DFT results

Ga4Y3La (P4/mmm) by r²SCAN -> DOS at E_F 0.45 per eV per atom
WNb3S8 (R3m) by r²SCAN+rVV10 -> DOS at E_F 0.42 per eV per atom